[r2SCAN+SOC] (110)-oriented ordered W0.5Mo0.5Pt2 surface (space group P4/mmm), 5.8 Å slab: N(E) within ~0.2 eV of EF = 0.892 states/eV per atom
[r2SCAN+rVV10] C12H12Br4O2 (space group C2/c): oxygen electric field gradient (Vzz) = -18.9 ×10²¹ V/m², asymmetry parameter η of the O EFG tensor = 0.96, absolute value of the nuclear quadrupole coupling constant of oxygen = 11.7 MHz, highest-frequency O NQR line = 3.11 MHz